Simulation summary

r2SCAN predicts that Mg$_{2}$Ni$_{3}$Ga in R$\bar{3}$m, #166 has an unscreened Drude plasma energy of 3.84 eV, a minimum Drude plasma frequency over polarization directions of 3.19 eV, a ħω of the lowest plasmon of 14.11 eV, a plasmonic figure of merit −ε′/ε″ at 633 nm of 0.73, a percentage of solar radiation absorbed by an opaque slab of 35 % and a fraction of daylight transmitted by a 10-nm-thick film of 32 %.

r2SCAN predicts that Hf$_{2}$ZrTaN in P4/mmm, #123 has a hyperbolic window width of 0.00 eV and a mean imaginary dielectric constant ε₂ due to interband transitions at wavelengths of 800 to 2500 nm of 28.